DFT results

MgAg2Zn (Fm-3m) by r2SCAN meta-GGA → C11 99.6 GPa, C12 82.7 GPa, C44 58.0 GPa
Ba₂GeSi (Amm2) by r2SCAN meta-GGA → C11 67.1 GPa, C12 17.0 GPa, C13 14.8 GPa, C22 70.5 GPa, C23 26.7 GPa, C33 52.1 GPa
CuF₄Ni (Pc) by r2SCAN+U → C46 8.7 GPa
YScGe (I4/mmm) by r2SCAN meta-GGA → C11 133 GPa, C12 46.6 GPa, C13 37.8 GPa, C33 181 GPa, C44 50.8 GPa, C66 66.6 GPa
In₄PtY₅ (P4/mmm) by r2SCAN meta-GGA → C11 92.3 GPa, C12 53.6 GPa, C13 60.2 GPa, C33 83.5 GPa, C44 45.3 GPa, C66 41.5 GPa
Cu₅NiSc₆ (Cmmm) by r2SCAN meta-GGA → C11 160 GPa, C12 65.5 GPa, C13 72.1 GPa, C22 161 GPa, C23 72.2 GPa, C33 152 GPa
Ag₂MgP₂S₆ (C2/c) by r2SCAN meta-GGA → C46 -0.2 GPa
CoCuF₆Sr (C2) by r2SCAN+U → C46 -10.0 GPa
beta-AgVO3 (Cm) by r2SCAN meta-GGA → C46 8.8 GPa
O₃Tl₄ (P2₁/m) by r2SCAN+rVV10 → C46 0.8 GPa
Mg4Zr3 (I4/mmm) by r2SCAN meta-GGA → C11 120 GPa, C12 19.8 GPa, C13 48.6 GPa, C33 70.2 GPa, C44 60.3 GPa, C66 16.1 GPa
Ca₂Mn₂N₃ (C2/m) by r2SCAN meta-GGA → C11 198 GPa, C12 51.3 GPa, C13 61.5 GPa, C22 207 GPa, C23 62.6 GPa, C33 224 GPa